Calculated properties

Compound	Symmetry	Functional	Alloy formation enthalpy from the P-31m parent compounds Na2ZrF6 and Li2ZrF6 [meV/atom]
NaLiZrF6	P312	RPA@r²SCAN	15.84